First-principles data

Compound	Symmetry	Functional	Remark	Result
CoCu₂In₄	R3̄m, no. 166	r2SCAN meta-GGA	another spin order may be lower	net magnetic moment 1.60 μB/formula unit
BaYFe₂O₅	P4/mmm, no. 123	r2SCAN+U	-	magnetic moment 0.00 μB/formula unit